LaZnAlGe2 (space group P3m1) / DFT-r2SCAN / permittivity at 633 nm (ε1): 13 / permittivity at 633 nm (ε2): 17
TiPdAl5 (space group P4/mmm) / DFT-r2SCAN / permittivity at 633 nm (ε1): 3.7 / permittivity at 633 nm (ε2): 19
Y2Ru (space group I4/mcm) / DFT-r2SCAN / permittivity at 633 nm (ε1): 3.6 / permittivity at 633 nm (ε2): 17
Hf2AgN (space group Cmcm) / DFT-r2SCAN / permittivity at 633 nm (ε1): -2.2 / permittivity at 633 nm (ε2): 23
ScRuB4 (space group Pbam) / DFT-r2SCAN / permittivity at 633 nm (ε1): 8.8 / permittivity at 633 nm (ε2): 15
AgZn8Ga2 (space group C2/m) / DFT-r2SCAN / permittivity at 633 nm (ε1): -30 / permittivity at 633 nm (ε2): 24
MgHfZr2C (space group P4/mmm) / DFT-r2SCAN / permittivity at 633 nm (ε1): 4.0 / permittivity at 633 nm (ε2): 18
Y4SnSb3 (space group Pm-3m) / r²SCAN+rVV10 / permittivity at 633 nm (ε1): 4.8 / permittivity at 633 nm (ε2): 8.9
Ca2HfPt4Ge3 (space group P-4m2) / DFT-r2SCAN / permittivity at 633 nm (ε1): 4.5 / permittivity at 633 nm (ε2): 13
Sc4RuTe (space group P21/m) / DFT-r2SCAN / permittivity at 633 nm (ε1): 4.1 / permittivity at 633 nm (ε2): 15
Sr3ZnIn (space group Cmcm) / DFT-r2SCAN / permittivity at 633 nm (ε1): -7.9 / permittivity at 633 nm (ε2): 9.0
TiSbTe4 (space group C2/m) / r²SCAN+rVV10 / permittivity at 633 nm (ε1): 5.7 / permittivity at 633 nm (ε2): 12
Sr3Ag11 (space group Immm) / DFT-r2SCAN / permittivity at 633 nm (ε1): -13 / permittivity at 633 nm (ε2): 9.0
LaMoB3 (space group P2_1/m) / DFT-r2SCAN / permittivity at 633 nm (ε1): -0.09 / permittivity at 633 nm (ε2): 19
CaFeB (space group P4/nmm) / r²SCAN+rVV10 / permittivity at 633 nm (ε1): 1.0 / permittivity at 633 nm (ε2): 7.8
ZrTi2Ga (space group P2/m) / DFT-r2SCAN / permittivity at 633 nm (ε1): 4.3 / permittivity at 633 nm (ε2): 24
Ti4SbAsN2 (space group P-6m2) / DFT-r2SCAN / permittivity at 633 nm (ε1): -0.25 / permittivity at 633 nm (ε2): 21
Y4GaAsS2 (space group P2/m) / DFT-r2SCAN / permittivity at 633 nm (ε1): 2.7 / permittivity at 633 nm (ε2): 8.9
Ba2AuGa3 (space group Fmmm) / DFT-r2SCAN / permittivity at 633 nm (ε1): -5.3 / permittivity at 633 nm (ε2): 10
Ba2ZnGa3Ge4 (space group P-4m2) / DFT-r2SCAN / permittivity at 633 nm (ε1): 8.3 / permittivity at 633 nm (ε2): 24
Mo2CuGa5 (space group Cmmm) / DFT-r2SCAN / permittivity at 633 nm (ε1): 25 / permittivity at 633 nm (ε2): 19
rock-salt SnAs (space group Fm-3m) / DFT-r2SCAN / permittivity at 633 nm (ε1): -21 / permittivity at 633 nm (ε2): 57
Zr3Au5 (space group P4/mmm) / DFT-r2SCAN / permittivity at 633 nm (ε1): 6.0 / permittivity at 633 nm (ε2): 19
Mg2Pt3Zn4 (space group C2/m) / DFT-r2SCAN / permittivity at 633 nm (ε1): -6.9 / permittivity at 633 nm (ε2): 15
Ba5Al5Sb (space group P-6m2) / DFT-r2SCAN / permittivity at 633 nm (ε1): 2.7 / permittivity at 633 nm (ε2): 17
TiRuRhIr (space group Pmmm) / DFT-r2SCAN / permittivity at 633 nm (ε1): 4.5 / permittivity at 633 nm (ε2): 38
Mg2CuIn (space group Amm2) / DFT-r2SCAN / permittivity at 633 nm (ε1): -22 / permittivity at 633 nm (ε2): 25
Sr3PtIn (space group C2/m) / DFT-r2SCAN / permittivity at 633 nm (ε1): -4.7 / permittivity at 633 nm (ε2): 12
Ni5CuSb2 (space group I4/mmm) / DFT-r2SCAN / permittivity at 633 nm (ε1): -6.6 / permittivity at 633 nm (ε2): 16
MgSn5 (space group C2/m) / DFT-r2SCAN / permittivity at 633 nm (ε1): -41 / permittivity at 633 nm (ε2): 24
InBi2 (space group I4/mmm) / r²SCAN+rVV10 / permittivity at 633 nm (ε1): -12 / permittivity at 633 nm (ε2): 31
Ru3PtAl4 (space group Pmmm) / DFT-r2SCAN / permittivity at 633 nm (ε1): 2.0 / permittivity at 633 nm (ε2): 9.8